First-principles data

According to DFT-PBEsol, antiperovskite Sr<sub>3</sub>NSb has a unit-cell volume of 135.0 Å³ and a number of formula units Z of 1.